DFT results

At the the Bethe-Salpeter equation for an X-ray absorption spectrum (on r2SCAN's bands) level, LiBH4 (I-4) shows a cross-section at the first peak of the Li K edge by the Bethe-Salpeter equation of 21.4 Mb.